r²SCAN predicts that Ca2NH in R-3m has a crystal density of 2.48 g/cm3, an E_compound − E_competing phases of -49 meV atom⁻¹ and an atomisation energy per atom of 3.77 eV/atom.
r2SCAN+rVV10 gives Li2RuF6 in P4_2/mnm a mean atomic volume of 10.5 Å³ per atom.
r²SCAN predicts that LaAu2Al2 in P4/nmm has a net magnetization of 0.00 μB per atom.
PBE predicts that greenockite (CdS) has a ΔE relative to the ZB phase of -1.20 meV atom⁻¹.